Q: What does DFT (PBE) give for the niobium titanium nitride NbTiN in Pmn2_1, No. 31?
A: The volume of the unit cell is 77.53 Å³ and the number of atoms in the cell is 6.